First-principles data

The (110) surface of Sr2MgWO6 (I4/m) was studied in r²SCAN, where its E<sub>ad</sub> (intact H<sub>2</sub>O, r2SCAN) equals -1.14 eV.
Within r²SCAN, the (110) surface of FeCo<sub>2</sub>B (Pnma, #62) is found to have an E<sub>ad</sub> (intact H<sub>2</sub>O, r2SCAN) of -0.67 eV.